Simulation summary

compound	space group	system	method	remark	result
In3Te	No. 123	-	r2SCAN+rVV10	-	imaginary dielectric function ε_2 (interband only) at 3 eV 15; imaginary dielectric function ε_2 (interband only) at 5 eV 3.1
Rh3AuGe4	No. 6	-	r2SCAN	-	elastic constant C11 283 GPa; elastic constant C12 131 GPa; elastic constant C13 110 GPa; elastic constant C22 198 GPa; elastic constant C23 113 GPa; elastic constant C33 224 GPa
BaPtAuAl5	No. 44	(001) face, BaAl termination above 2 Al and Pt	r2SCAN	-	E_vac − E_F 2.97 eV
Nb5CrMn4	P4/mmm	-	r2SCAN	-	volume 14.4 Å³ per atom
SbAsSe3	No. 11	-	r2SCAN+rVV10	-	Se 4p orbital occupancy per atom 4.3; normalized first moment of the occupied Se 4p projected density of states about the VBM -2.77 eV
ZrOS	P213	(111) surface, ending in 3 S over 3 Zr, from the bulk band edges	HSE06	-	E_vac − E_CBM 4.00 eV
CsInH4	No. 216	-	LDA	-	harmonic average of the effective mass of holes over crystal directions 0.859 mₑ; arithmetic mean of the Voigt and Reuss shear moduli 6.92 GPa; Hill Young's modulus E_H 17.32 GPa; second-order elastic constant C11 30.78 GPa; second-order elastic constant C12 2.00 GPa
Tb3Si2S8I	No. 15	(110) face, I termination above Tb, from the bulk band edges	HSE06	4f levels left out	E_vac − E_CBM 3.60 eV
CrPd4CuGa2	No. 123	-	r2SCAN with spin–orbit coupling	-	local orbital moment on Pd for spin quantisation along the c axis 0.006 Bohr magnetons; local orbital moment on Cu for spin quantisation along the c axis 0.003 Bohr magnetons; μ_orb of Pd (spins ∥ a) 0.005 Bohr magnetons; μ_orb of Cu (spins ∥ a) 0.004 Bohr magnetons
junction between SrHfO3 and KTa0.25Nb0.75O3, coherently strained to (001)-oriented SrHfO3	-	-	a dielectric-dependent hybrid with spin–orbit coupling	-	valence-band edge of SrHfO3 above that of KTa0.25Nb0.75O3 -0.695 eV; computed E_g(SrHfO3) 6.437 eV; computed E_g(KTa0.25Nb0.75O3) 2.838 eV
YbMg2Bi2	P-3m1	holes	r2SCAN with spin–orbit coupling	The undoped crystal's own electrons and holes change the coefficient by 10 μV/K or more up to 10²¹ per cm³ at 300 K, up to 10²¹ at 600 K and up to 10²¹ at 900 K, and the second set's often at heavier doping and lower temperature too. Those values, of which some even have their sign reversed, hang on the overlap, and on giving electrons and holes the same relaxation time. r2SCAN can close a real gap; The holes are so heavy that they may hop rather than move in bands, which the calculation assumes	thermopower S with 1e+18 carriers/cm³ at 600 K -86 μV K⁻¹; thermopower S with 1e+19 carriers/cm³ at 600 K -86 μV K⁻¹; thermopower S with 1e+20 carriers/cm³ at 600 K -88 μV K⁻¹; thermopower S with 1e+21 carriers/cm³ at 600 K -100 μV K⁻¹
YBiO3	C2/m	-	r2SCAN	-	nearest-neighbour bond length d(Bi–O) 2.13 angstrom; nearest-neighbour bond length d(Y–O) 2.21 angstrom